Calculated properties

La-Ni compound LaNi (R3̄m) by r2SCAN meta-GGA -> minimum optical phonon frequency ω_min at the Γ point (imaginary modes negative) 27.75 cm-1
VIn₂F₄ (vanadium indium fluoride) (I4/mmm) by DFT (PBEsol) -> minimum optical phonon frequency ω_min at the Γ point (imaginary modes negative) -36.02 cm-1
Zr₃S₃Se₂Te (P3m1) by r²SCAN+D3(BJ) -> minimum optical phonon frequency ω_min at the Γ point (imaginary modes negative) 21.70 cm-1
Au₂MgZnAs₂ (gold magnesium zinc arsenide) (P4̄m2) by PET-OMat-S (machine-learned potential) (remark: doubtful: it relaxed to a cell whose proportions differ from the given one's by over 8%) -> minimum optical phonon frequency ω_min at the Γ point (imaginary modes negative) -54.94 cm-1
Lu-In compound Lu₂In (P6₃/mmc), using the Y₂In cell parameters by r2SCAN meta-GGA -> minimum optical phonon frequency ω_min at the Γ point (imaginary modes negative) 46.32 cm-1
FeSi₂ (iron silicide) (Fm3̄m) by DFT-LDA -> minimum optical phonon frequency ω_min at the Γ point (imaginary modes negative) 313.9 cm-1
YLaAl4 (F-43m) by SOGGA -> minimum optical phonon frequency ω_min at the Γ point (imaginary modes negative) 134.4 cm-1
CaPdAlSi₂ (calcium palladium aluminum silicide) (I4̄m2) by DFT (PBEsol) -> minimum optical phonon frequency ω_min at the Γ point (imaginary modes negative) 97.38 cm-1
Mg-La-Sc compound Mg₆LaSc (P4/mmm) by DFT (PBEsol) -> minimum optical phonon frequency ω_min at the Γ point (imaginary modes negative) 60.42 cm-1, phonon-limited basal-plane resistivity at 300 K 21.13 μΩ·cm, phonon-limited electrical resistivity ρc at 300 K 26.00 μΩ·cm, λep 0.298, conduction-electron mean free path at 300 K 7.494 nm
Ta-Nb-Mo compound TaNb₃Mo₄ (Pmmm) by r2SCAN meta-GGA -> minimum optical phonon frequency ω_min at the Γ point (imaginary modes negative) 89.92 cm-1
MgFePt2 (P4/mmm), -0.5% biaxial strain in the (001) plane by SevenNet-l3i5 (machine-learned potential) (remark: doubtful: it relaxed to a cell whose proportions differ from the given one's by over 8%) -> minimum optical phonon frequency ω_min at the Γ point (imaginary modes negative) 68.72 cm-1
InGa₂AlSb₄ (indium gallium aluminum antimonide) (P4̄2m), biaxial ε∥ = +1%, (001) plane by HSE06 hybrid DFT -> minimum optical phonon frequency ω_min at the Γ point (imaginary modes negative) 51.20 cm-1
AsP (P3̄m1), at 6 GPa by rVV10 -> minimum optical phonon frequency ω_min at the Γ point (imaginary modes negative) 56.70 cm-1
Pd-Sn compound PdSn₂ (Fm3̄m) by DFT (PBEsol) -> minimum optical phonon frequency ω_min at the Γ point (imaginary modes negative) 130.4 cm-1
Cd₂SnSe₂S₂ (Fmm2) by DFT (PBEsol) -> minimum optical phonon frequency ω_min at the Γ point (imaginary modes negative) 54.00 cm-1
Ca3SiO (Imma) by optPBE-vdW -> minimum optical phonon frequency ω_min at the Γ point (imaginary modes negative) 14.82 cm-1
Nb-Zn-Ga compound NbZn₂Ga (P4/mmm), -2.25% uniaxial strain parallel to [100] by r2SCAN meta-GGA -> minimum optical phonon frequency ω_min at the Γ point (imaginary modes negative) 147.0 cm-1
Hf-Ti-Ru-Co compound HfTiRuCo (P4mm) by PET-OMat-S (machine-learned potential) -> minimum optical phonon frequency ω_min at the Γ point (imaginary modes negative) 110.9 cm-1
wurtzite InP (P63mc), +3% shear strain between [11-20] and [0001] by r2SCAN meta-GGA -> minimum optical phonon frequency ω_min at the Γ point (imaginary modes negative) 53.86 cm-1
Sr₅Se₄Te (Immm), using the Ba₅Se₄Te cell parameters by HSE06 hybrid DFT -> minimum optical phonon frequency ω_min at the Γ point (imaginary modes negative) 39.65 cm-1
In₅Sb₃Te₃ (Pmm2) by PET-OMat-S (machine-learned potential) -> minimum optical phonon frequency ω_min at the Γ point (imaginary modes negative) 22.46 cm-1
BaCdCu (P-6m2) by DFT (PBEsol) -> minimum optical phonon frequency ω_min at the Γ point (imaginary modes negative) 83.67 cm-1, phonon-limited basal-plane resistivity at 300 K 19.02 μΩ·cm, phonon-limited electrical resistivity ρc at 300 K 31.50 μΩ·cm, λep 0.414, conduction-electron mean free path at 300 K 7.242 nm
InAl₄AsSb₄ (R3m), -0.75% uniaxial strain parallel to [112̄0] by DFT (PBEsol) -> minimum optical phonon frequency ω_min at the Γ point (imaginary modes negative) 29.25 cm-1
Ta-Mo compound Ta₅Mo₂ (I4/mmm) by HSE06 hybrid DFT -> minimum optical phonon frequency ω_min at the Γ point (imaginary modes negative) 17.57 cm-1